Computed values

At the r2SCAN meta-GGA level, rhombohedral MgMnN2 in R-3m shows a unit cell volume (hexagonal axes) of 108.5 Å³ and a number of atoms in the cell of 12.

At the r2SCAN meta-GGA level, La2Rh4GaP3 in P-4m2 shows a unit cell volume (Z = 1) of 172.2 Å³.

At the r2SCAN meta-GGA level, rhombohedral Ag9Al5Ga in R3 shows a unit cell volume (hexagonal axes) of 809.0 Å³ and a number of atoms in the cell of 45.

At the DFT-LDA level, Tl2Hg3S4 in C2/c shows a unit cell volume (Z = 4) of 850.7 Å³.

At the HSE12s level, B-type Sc2O3 shows a unit cell volume of 327.9 Å³ and a number of formula units Z of 6.

At the r2SCAN+D3(BJ) level, monoclinic In2GaTeSe2 in Cm shows a conventional cell volume (24 atoms) of 718.0 Å³ and a volume per atom of 29.92 Å³.

According to SevenNet-0 (machine-learned potential), Al4B4As5PSb2 in P1 has a conventional cell volume of 304.5 Å³ and a number of atoms in the cell of 16.

At the DFT (PBE) level, rhombohedral SrTi2ZrO6 in R32 shows a unit cell volume (hexagonal axes, 30 atoms) of 358.2 Å³.

According to r2SCAN+rVV10, orthorhombic SbAs in Pnma has a cell volume of 218.2 Å³ and a number of atoms in the cell of 8.

According to r2SCAN meta-GGA, Ge5Se4Te in Immm has a cell volume of 461.6 Å³ and a number of formula units Z of 2.

According to r2SCAN meta-GGA, monoclinic Cu3Ge3Si5As9 in P2 has a unit-cell volume of 422.4 Å³ and a number of formula units Z of 1.

At the r2SCAN meta-GGA level, Co3AgCu4 in Cm shows a volume of the conventional unit cell of 193.9 Å³ and a number of formula units Z of 2.

At the HSE06 hybrid DFT level, orthorhombic TaP in Pnma shows a cell volume V of 127.5 Å³ and a number of atoms in the cell of 8.

At the BEEF-vdW level, cubic HfTa3CN3 in Pm-3m shows a cell volume (8 atoms) of 88.96 Å³.

According to AM05, orthorhombic perovskite BaTiO3 has a conventional cell volume (10 atoms) of 129.5 Å³.

At the SevenNet-l3i5 (machine-learned potential) level, tetragonal Sr2Pt2GaGe in P4mm (remark: doubtful: it relaxed to a cell whose proportions differ from the given one's by over 8%) shows a volume of the unit cell of 155.1 Å³ and a number of formula units Z of 1.